Compound & Space group & System & lab value & Functional & Result \\
\hline
Ag1 Cl4 In1 & No. 12 & 2D sheet, 2-layer slab & - & PET-OMat-S+D3(BJ) (machine-learned potential) & cleavage energy E$_{cl}$ 0.2 J m-2 \\
CoWP(001) & No. 62 & 13.5-Å-thick slab & - & GGA-PBE & surface formation energy 2.4 J m-2 \\
iridium & - & under uniaxial strain of +2.4% in the [001] direction & unstrained Ir (fcc, Fm-3m): resistivity 4.9 μΩ cm & r²SCAN & ρ(300 K) 5 uOhm cm \\
Cs$_{3}$Ba$_{2}$SbBr$_{4}$ & No. 166 & - & - & r2SCAN+rVV10 & formation energy from the elements -1.9 eV/atom \\